Computed values

film of cubic ZrC(100) on cubic TlCl(100) by r2SCAN+rVV10 (remark: this method failed a lab check: work of separation) → work of separation 0.404 J/m²
Nb(110) on HfO2(101) (tetragonal zirconia structure) by r2SCAN+rVV10 (remark: this method failed a lab check: a work of adhesion's change between two substrates) → work of separation 2.03 J/m², work of adhesion (at most twice the metal's surface energy) 2.03 J/m², contact angle 100 degrees
film of cubic BAs(110) on trigonal Mg3Sb2(10-11) by r2SCAN+rVV10 → work of separation 0.551 J/m², shortest distance across 2.23 Å, interface dipole 1.12 eV
Ni(001) in contact with LiCl(001) by r2SCAN+rVV10 (remark: this method failed a lab check: a work of adhesion's change between two substrates) → work of separation 0.55 J/m², work of adhesion (at most twice the metal's surface energy) 0.55 J/m², contact angle 144 degrees
film of cubic V(100) on orthorhombic ZrSi2(021) by r2SCAN+rVV10 → work of separation 4.02 J/m², shortest distance across 2.31 Å, contact potential -1.13 eV
Cu(111) in contact with ZrO2-terminated BaZrO3(001) by r2SCAN+rVV10 (remark: this method failed a lab check: a work of adhesion's change between two substrates) → work of separation 1.09 J/m², work of adhesion (at most twice the metal's surface energy) 1.09 J/m², contact angle 114 degrees
P-4m2 CdZnTe2(112) [zincblende (110)] on P63/mmc LiO(10-12) by r2SCAN+rVV10 → work of separation 0.76 J/m², shortest distance across 2.27 Å, interface dipole 0.62 eV
R-3c Ga2O3(0001) on R-3 ZnGeO3(0001) by r2SCAN+rVV10 → work of separation 2.09 J/m², shortest distance across 2.14 Å, interface dipole 0.608 eV
film of monoclinic Ni5Ge3(100) on cubic ErAs(100) by r2SCAN+rVV10 → work of separation 1.96 J/m², shortest distance across 2.25 Å, contact potential 0.75 eV
P63/mmc Mg(0001) on Pnma PtGe(011) by r2SCAN+rVV10 → work of separation 1.74 J/m², shortest distance across 2.56 Å, contact potential -1.03 eV
Fm-3m PbSe(111) on R-3m Bi2Se3(0001) by r2SCAN+rVV10 → work of separation 0.34 J/m², shortest distance across 3.39 Å
film of cubic HoMg(100) on orthorhombic Sb2Se3(100) by r2SCAN+rVV10 (remark: this method failed a lab check: work of separation) → work of separation 3.84 J/m²
film of hexagonal MoSe2(0001) on trigonal Ag2BaS2(0001) by r2SCAN+rVV10 → work of separation 0.50 J/m², shortest distance across 2.86 Å, interface dipole -0.32 eV
film of cubic Na2S(110) on hexagonal CaP(10-10) by r2SCAN+rVV10 → work of separation 0.973 J/m², shortest distance across 2.74 Å, interface dipole -0.324 eV
film of orthorhombic CuTe(001) on cubic PdAs2(110), lattice match 2 by r2SCAN+rVV10 → work of separation 0.432 J/m², shortest distance across 2.80 Å, contact potential -0.130 eV
film of rhombohedral CdCN2(11-20) on tetragonal ThSiO4(100), lattice match 2 by r2SCAN+rVV10 → work of separation 1.05 J/m², shortest distance across 2.17 Å, interface dipole -0.683 eV
Nb(110) in contact with SrO-terminated SrTiO3(001) by r2SCAN+rVV10 (remark: this method failed a lab check: a work of adhesion's change between two substrates) → work of separation 1.25 J/m², work of adhesion (at most twice the metal's surface energy) 1.25 J/m², contact angle 120 degrees
R-3m KPrS2(0001) on I4/mmm Bi2O2Te(112) by r2SCAN+rVV10 → work of separation 0.58 J/m², shortest distance across 2.57 Å, interface dipole -2.58 eV
film of tetragonal AgGaTe2(103) on hexagonal MoS2(0001) by r2SCAN+rVV10 → work of separation 0.25 J/m², shortest distance across 2.65 Å, interface dipole 0.16 eV
C2/m As2Te3(100) on Fm-3m PbS(100) by r2SCAN+rVV10 → work of separation 0.260 J/m², shortest distance across 3.26 Å, interface dipole 0.0912 eV
I-4 ZnAl2Te4(001) on P213 FeSi(100) by r2SCAN+rVV10 → work of separation 1.68 J/m², shortest distance across 2.33 Å, interface dipole 0.59 eV
Be(0001) on AlF3(11−20) (rhombohedral trifluoride structure) by r2SCAN+rVV10 (remark: this method failed its lab check) → work of separation 0.17 J/m², work of adhesion (at most twice the metal's surface energy) 0.17 J/m², contact angle 157 degrees
film of cubic FeRh(110) on cubic TmAu(110) by r2SCAN+rVV10 → work of separation 3.28 J/m², shortest distance across 2.69 Å, contact potential 1.17 eV
film of hexagonal Pd2Ge(10-10) on rhombohedral SrZrN2(10-14) by r2SCAN+rVV10 (remark: this method failed a lab check: work of separation) → work of separation 1.93 J/m²
P-3m1 Pr2O2S(0001) on Fm-3m CaO(100) by r2SCAN+rVV10 → work of separation 0.965 J/m², shortest distance across 2.34 Å, interface dipole 0.805 eV
film of hexagonal Er(10-10) on rhombohedral CdCl2(0001), lattice match 2 by r2SCAN+rVV10 (remark: this method failed a lab check: work of separation) → work of separation 1.88 J/m²
film of cubic MgS(100) on cubic LaN(100) by r2SCAN+rVV10 → work of separation 1.24 J/m², shortest distance across 2.56 Å, interface dipole 1.79 eV
film of cubic HfN(100) on trigonal Ag2F(10-10) by r2SCAN+rVV10 → work of separation 2.68 J/m², shortest distance across 1.98 Å, contact potential -2.79 eV
P-31m InSiTe3(0001) on I41/amd YVO4(100) by r2SCAN+rVV10 → work of separation 0.30 J/m², shortest distance across 3.16 Å, interface dipole -0.08 eV
film of trigonal Mg3Sb2(0001) on rhombohedral FeBO3(0001) by r2SCAN+rVV10 → work of separation 1.72 J/m², shortest distance across 1.94 Å
Ag(001) on Ta3N5(110) (pseudobrookite structure) by r2SCAN+rVV10 (remark: this method failed its lab check) → work of separation 1.07 J/m², work of adhesion (at most twice the metal's surface energy) 1.07 J/m², contact angle 100 degrees
film of cubic YH2(111) on monoclinic Te2O5(001) by r2SCAN+rVV10 (remark: this method failed a lab check: work of separation) → work of separation 3.42 J/m²